{"compound": "MgBeTe2", "space_group": "I-42d", "method": "r2SCAN+rVV10", "bulk over shear modulus": 2.12, "longitudinal sound speed [km/s]": 4.25, "transverse sound speed [km/s]": 2.29, "mean sound speed [km/s]": 2.55, "Debye temperature [K]": 252, "minimum lattice thermal conductivity [W/(m K)]": 0.54}
{"compound": "monoclinic ordered CaSe0.2S0.8", "space_group": "C2/m", "method": "r²SCAN", "bulk over shear modulus": 1.42, "longitudinal sound speed [km/s]": 6.33, "transverse sound speed [km/s]": 3.81, "mean sound speed [km/s]": 4.22, "Debye temperature [K]": 437, "minimum lattice thermal conductivity [W/(m K)]": 0.94}
{"compound": "monoclinic Ta2Nb5", "space_group": "C2/m", "method": "r²SCAN", "remark": "metallic, and in good metals electrons carry most of the heat", "bulk over shear modulus": 4.53, "longitudinal sound speed [km/s]": 4.67, "transverse sound speed [km/s]": 1.93, "mean sound speed [km/s]": 2.18, "Debye temperature [K]": 248, "minimum lattice thermal conductivity [W/(m K)]": 0.69}
{"compound": "trigonal Ag2Hf(PO4)2", "space_group": "P-3", "method": "r²SCAN", "bulk over shear modulus": 4.05, "longitudinal sound speed [km/s]": 4.30, "transverse sound speed [km/s]": 1.85, "mean sound speed [km/s]": 2.09, "Debye temperature [K]": 258, "minimum lattice thermal conductivity [W/(m K)]": 0.76}
{"compound": "cubic CaScAl4", "space_group": "F-43m", "method": "r²SCAN", "remark": "metallic, and in good metals electrons carry most of the heat", "bulk over shear modulus": 1.35, "longitudinal sound speed [km/s]": 7.43, "transverse sound speed [km/s]": 4.53, "mean sound speed [km/s]": 5.01, "Debye temperature [K]": 554, "minimum lattice thermal conductivity [W/(m K)]": 1.3}
{"compound": "YMnCoP2", "space_group": "I-4m2", "method": "r²SCAN", "remark": "metallic, and in good metals electrons carry most of the heat", "bulk over shear modulus": 1.34, "longitudinal sound speed [km/s]": 6.92, "transverse sound speed [km/s]": 4.23, "mean sound speed [km/s]": 4.67, "Debye temperature [K]": 578, "minimum lattice thermal conductivity [W/(m K)]": 1.5}
{"compound": "trigonal CaScNi2P2", "space_group": "P-3m1", "method": "r²SCAN", "remark": "metallic, and in good metals electrons carry most of the heat", "bulk over shear modulus": 1.96, "longitudinal sound speed [km/s]": 6.54, "transverse sound speed [km/s]": 3.60, "mean sound speed [km/s]": 4.02, "Debye temperature [K]": 473, "minimum lattice thermal conductivity [W/(m K)]": 1.2}
{"compound": "triclinic Na4CoO4", "space_group": "P-1", "method": "r2SCAN+U", "bulk over shear modulus": 2.08, "longitudinal sound speed [km/s]": 5.68, "transverse sound speed [km/s]": 3.08, "mean sound speed [km/s]": 3.43, "Debye temperature [K]": 430, "minimum lattice thermal conductivity [W/(m K)]": 1.2}
{"compound": "rhombohedral ordered Bi2Te1.5S1.5", "space_group": "R3m", "method": "r2SCAN+rVV10", "bulk over shear modulus": 1.65, "longitudinal sound speed [km/s]": 2.86, "transverse sound speed [km/s]": 1.65, "mean sound speed [km/s]": 1.83, "Debye temperature [K]": 175, "minimum lattice thermal conductivity [W/(m K)]": 0.35}
{"compound": "tetragonal MgRh4", "space_group": "I4/m", "method": "r²SCAN", "remark": "metallic, and in good metals electrons carry most of the heat", "bulk over shear modulus": 1.91, "longitudinal sound speed [km/s]": 5.80, "transverse sound speed [km/s]": 3.22, "mean sound speed [km/s]": 3.59, "Debye temperature [K]": 442, "minimum lattice thermal conductivity [W/(m K)]": 1.2}
{"compound": "tetragonal Ba5Bi3F", "space_group": "I4/mcm", "method": "r2SCAN+rVV10", "bulk over shear modulus": 1.53, "longitudinal sound speed [km/s]": 2.89, "transverse sound speed [km/s]": 1.71, "mean sound speed [km/s]": 1.89, "Debye temperature [K]": 166, "minimum lattice thermal conductivity [W/(m K)]": 0.30}
{"compound": "cubic KBaRhH6", "space_group": "F-43m", "method": "r²SCAN", "bulk over shear modulus": 1.88, "longitudinal sound speed [km/s]": 3.88, "transverse sound speed [km/s]": 2.16, "mean sound speed [km/s]": 2.41, "Debye temperature [K]": 296, "minimum lattice thermal conductivity [W/(m K)]": 0.78}